r2SCAN meta-GGA predicts that Ba2Cu(BO3)2 in C2/m (temp. 600 K) has a median phonon group velocity (heat-carrying modes, minimum-κ direction) of 1.5 km/s and a median relaxation time of heat-carrying phonons along the lowest-κ direction of 2.9 ps.
r2SCAN meta-GGA gives electron self-trapping in TeSeO4 in Cc a self-trapping energy of 0.74 eV, a level position below the CBM of 2.91 eV, a lattice deformation energy of 2.17 eV and an activation energy for hopping of 0.74 eV.
r²SCAN+rVV10 predicts that Ga4SnSb2Te in I-42m (temp. 300 K) has an intragrain lattice thermal conductivity along a for a grain size of 100 nm of 6.1 W/m-K, an intragrain lattice thermal conductivity along b for a grain size of 100 nm of 6.1 W/m-K and an intragranular κ_lat along the c axis (grain size 100 nm) of 5.0 W/m-K.
PBEsol+DMFT gives β-aluminium titanate a calculated E_g of 4.34 eV.